[r²SCAN] monoclinic Nb2ZrEu2O10 (C2/c, No. 15): cell volume = 1498 Å³, number of formula units Z = 8
[Tersoff (force field)] trigonal ordered Si0.5Ge0.5 (P-3m1, No. 164): cell volume = 85.08 Å³, number of atoms in the cell = 4
[GFN1-xTB (tight binding)] monoclinic Sn11Si (Cm, No. 8): cell volume = 793.7 Å³, number of formula units Z = 2
[r²SCAN+rVV10] monoclinic DyNd2Tl3Te6 (C2/m, No. 12): cell volume (Z = 2) = 845.0 Å³
[r²SCAN] Ni2Pd4Cu3In3 (P-1): cell volume = 174.1 Å³, number of formula units Z = 1
[PET-OMat-S (machine-learned potential)] monoclinic Al2Cu3Ag3 (Pm, No. 6): cell volume (Z = 1) = 118.1 Å³
[HSE] monoclinic SnTi3O8 (P2, No. 3): cell volume (Z = 1) = 126.5 Å³, volume per atom = 10.54 Å³
[GGA-PBEsol] orthorhombic Mo2WSi6 (C222, No. 21): cell volume (Z = 2) = 238.8 Å³, volume per atom = 13.27 Å³
[r²SCAN+rVV10] MgAgAs-type SnAuSc: cell volume (Z = 4) = 267.0 Å³
[r²SCAN] cubic CdNiMg2 (Fm-3m, No. 225): cell volume = 270.7 Å³, number of atoms in the cell = 16
[GGA-PBEsol] rhombohedral Mg2Zn3STe4 (R3m, No. 160): cell volume (hexagonal axes) = 840.5 Å³, number of formula units Z = 3
[GGA-PBE] rhombohedral ordered Mg0.5Zn0.5Be2N2 (R-3m, No. 166): cell volume (hexagonal axes, 30 atoms) = 250.8 Å³, volume per atom = 8.360 Å³
[r²SCAN+D3(BJ)] Hf4TiSSe9 (Cm): cell volume = 726.3 Å³, number of atoms in the cell = 30
[r²SCAN+rVV10] EuZn2As2 (P-3m1): cell volume = 106.4 Å³, number of atoms in the cell = 5, volume per atom = 21.29 Å³
[r²SCAN] delafossite CuAlO2 (R-3m): cell volume (hexagonal axes, 12 atoms) = 118.8 Å³, volume per atom = 9.900 Å³
[r²SCAN] rhombohedral SrSb2SnO6 (R3, No. 146) (remark: doubtful): cell volume (hexagonal axes) = 543.7 Å³, number of formula units Z = 3, volume per atom = 18.12 Å³
[GGA-PBE] trigonal SnPb2S2Se (P3m1, No. 156): cell volume = 164.1 Å³, number of formula units Z = 1
[HSE] B1 lanthanum monosulphide: cell volume = 200.9 Å³, number of formula units Z = 4, volume per atom = 25.11 Å³
[SG4] tetragonal Al3Ga4Ba (P4/mmm, No. 123): cell volume = 168.2 Å³, number of atoms in the cell = 8
[r²SCAN+D3(BJ)] hexagonal gallium mononitride: cell volume (4 atoms) = 45.09 Å³
[optB88-vdW] cubic ZnPd4La (F-43m, No. 216): cell volume (Z = 4) = 450.0 Å³, volume per atom = 18.75 Å³
[WC] tetragonal Ba2Te3 (I41md, No. 109) (remark: doubtful): cell volume (20 atoms) = 733.5 Å³, volume per atom = 36.67 Å³
[r²SCAN] triclinic Ta2EuS6 (P-1, No. 2): cell volume (Z = 2) = 416.3 Å³
[HSE] orthorhombic Zn3TeS2 (Cmc21, No. 36): cell volume (Z = 4) = 543.2 Å³
[LAK] cubic SiGeO4 (F-43m, No. 216): cell volume = 457.2 Å³, number of formula units Z = 4
[LDA] Sc2HfN2 (R-3m): cell volume (hexagonal axes) = 202.7 Å³, number of atoms in the cell = 15, volume per atom = 13.51 Å³
[r²SCAN] rhombohedral MoRbS2 (R-3m, No. 166): cell volume (hexagonal axes, Z = 3) = 272.5 Å³
[GGA-PBE] rhombohedral SnMg4O5 (R-3m, No. 166): cell volume (hexagonal axes, Z = 3) = 326.3 Å³
[r²SCAN] trigonal GeIr2O6 (P-31m, No. 162): cell volume = 108.5 Å³, number of atoms in the cell = 9
[GGA-PBEsol] tetragonal Sn3Nb4Sc4Ge (I4mm, No. 107): cell volume = 488.6 Å³, number of formula units Z = 2, volume per atom = 20.36 Å³
[GGA-PBEsol] hexagonal Ti2Ge (P-62m, No. 189): cell volume (Z = 3) = 142.8 Å³, volume per atom = 15.87 Å³
[r²SCAN+rVV10] triclinic C8H22I6N2 (P-1, No. 2): cell volume = 509.2 Å³, number of atoms in the cell = 38, volume per atom = 13.40 Å³